First-principles data

Within r2SCAN with independent particles and HSE06's gap, at long wavelengths, Ti9Sn4O26 (C2/m) (gap: HSE06, wavelength: 589, thickness: 500) is found to have a long-wavelength refractive index (IPA) of 2.15 and an independent-particle birefringence Δn in the long-wavelength limit of 0.269.